{"formula": "FeNiPd₄", "sg": "C2/m", "xc": "r²SCAN + spin-orbit coupling", "MCA constant [MJ/m³]": 0.98, "MCA energy [meV per magnetic atom]": 0.26, "magnetic anisotropy field HK [T]": 3.2, "magnetic hardness parameter κ": 1.46, "theoretical maximum energy product [kJ/m³]": 114, "spin magnetisation [T]": 0.76}
{"formula": "Co₅Al", "sg": "C2/m", "xc": "r²SCAN + spin-orbit coupling", "MCA constant [MJ/m³]": 0.28, "MCA energy [meV per magnetic atom]": 0.024, "magnetic anisotropy field HK [T]": 0.46, "magnetic hardness parameter κ": 0.39, "theoretical maximum energy product [kJ/m³]": 390, "spin magnetisation [T]": 1.52}
{"formula": "Fe3GaN", "sg": "R-3m", "xc": "r²SCAN + spin-orbit coupling", "MCA constant [MJ/m³]": 1.07, "MCA energy [meV per magnetic atom]": 0.12}
{"formula": "Ti2CrIr5", "sg": "Pbam", "xc": "r²SCAN + spin-orbit coupling", "MCA constant [MJ/m³]": 0.13, "MCA energy [meV per magnetic atom]": 0.096, "spin magnetisation [T]": 0.30}
{"formula": "Ni3Pt", "sg": "C2/m", "measured": "Ni0.75Pt0.25 (alloy): saturation moment per atom 0.44 μB", "xc": "r²SCAN + spin-orbit coupling", "MCA constant [MJ/m³]": 2.07, "MCA energy [meV per magnetic atom]": 0.21, "magnetic hardness parameter κ": 2.53, "theoretical maximum energy product [kJ/m³]": 81, "spin magnetisation [T]": 0.64}
{"formula": "Cs2MnSn3O8", "sg": "R3m", "xc": "r²SCAN + spin-orbit coupling", "MCA constant [MJ/m³]": 0.017, "MCA energy [meV per magnetic atom]": 0.027}
{"formula": "eta-Mn3N2", "sg": "I4/mmm", "xc": "r²SCAN + spin-orbit coupling", "MCA constant [MJ/m³]": -1.68, "MCA energy [meV per magnetic atom]": -0.18}
{"formula": "Zr₆CrRu₅", "sg": "Immm", "xc": "r²SCAN + spin-orbit coupling", "MCA constant [MJ/m³]": 0.097, "MCA energy [meV per magnetic atom]": 0.13, "spin magnetisation [T]": 0.11}
{"formula": "La₂TiPd₃As₄", "sg": "P4̄m2", "xc": "r²SCAN + spin-orbit coupling", "MCA constant [MJ/m³]": -0.082, "MCA energy [meV per magnetic atom]": -0.10, "spin magnetisation [T]": 0.07}
{"formula": "MnRh₃Zn₃", "sg": "R3̄m", "xc": "r²SCAN + spin-orbit coupling", "MCA constant [MJ/m³]": 0.61, "MCA energy [meV per magnetic atom]": 0.40, "magnetic anisotropy field HK [T]": 3.2, "magnetic hardness parameter κ": 1.84, "theoretical maximum energy product [kJ/m³]": 46, "spin magnetisation [T]": 0.48}
{"formula": "Na₃Ag₃MnCl₈", "sg": "R3̄m", "xc": "r²SCAN + spin-orbit coupling", "MCA constant [MJ/m³]": 0.0023, "MCA energy [meV per magnetic atom]": 0.0049}
{"formula": "RhPd₁₂Au₃", "sg": "P4/mmm", "xc": "r²SCAN + spin-orbit coupling", "MCA constant [MJ/m³]": 0.17, "MCA energy [meV per magnetic atom]": 0.27, "magnetic anisotropy field HK [T]": 1.9, "magnetic hardness parameter κ": 2.01, "theoretical maximum energy product [kJ/m³]": 11, "spin magnetisation [T]": 0.23}